DFT results

Formula; Symmetry; Theory; Result
CrCoNi3; No. 11; DFT (r2SCAN); "shortest Co–Ni bond length 2.44 Å; nearest-neighbour Ni–Ni distance 2.46 Å; shortest Cr–Ni bond length 2.47 Å"
Na2PbMnCl6; No. 146; r2SCAN+U+rVV10; "shortest Mn–Cl bond length 2.52 Å; shortest Na–Cl bond length 2.70 Å; shortest Pb–Cl bond length 2.82 Å"
KIrIn3; No. 221; DFT (r2SCAN); "shortest Ir–In bond length 2.60 Å; shortest K–In bond length 3.68 Å"
Tl2NpGeS4; P2/m; r2SCAN+rVV10; "shortest Np–S bond length 2.65 Å; shortest Ge–S bond length 2.70 Å; shortest Tl–S bond length 3.17 Å"
Cs5OsO6; C2/m; DFT (r2SCAN); "shortest Os–O bond length 1.90 Å; shortest Cs–O bond length 2.83 Å"
ordered LaIn0.25Al0.75; No. 166; DFT (r2SCAN); "shortest La–Al bond length 3.27 Å; shortest La–In bond length 3.36 Å"
Fr3H2Br; No. 164; r2SCAN+rVV10; "shortest Fr–H bond length 3.25 Å; shortest Fr–Br bond length 3.62 Å"
C32H24N2O8Rh2; No. 12; r2SCAN+rVV10; "shortest H–C bond length 1.08 Å; shortest C–O bond length 1.27 Å; shortest N–C bond length 1.34 Å; nearest-neighbour C–C distance 1.38 Å; shortest Rh–O bond length 2.03 Å"
ordered CaMg0.5Zn1.5Pt2; No. 115; DFT (r2SCAN); "shortest Pt–Zn bond length 2.46 Å; shortest Mg–Pt bond length 2.60 Å; shortest Ca–Zn bond length 3.14 Å"
RbNb3VCl11; No. 62; r2SCAN+U; "shortest Nb–Cl bond length 2.44 Å; shortest V–Cl bond length 2.47 Å; shortest Rb–Cl bond length 3.45 Å"
La5Pb3C; No. 193; DFT (r2SCAN); "shortest La–C bond length 2.68 Å; shortest La–Pb bond length 3.39 Å"
lithium silicofluoride (Li2SiF6); No. 136; DFT (r2SCAN); "shortest Si–F bond length 1.69 Å; shortest Li–F bond length 1.99 Å"